DFT results

## Fm-3m Pt(100) grown on P-43m Cu3TaS4(100)
r2SCAN+rVV10 results
d_min (film–substrate): 2.27 Å

## Im-3m V(110) grown on R-3m BaNiF6(11-20)
r2SCAN+rVV10 results
d_min (film–substrate): 1.85 Å
interface dipole (ID): -2.17 eV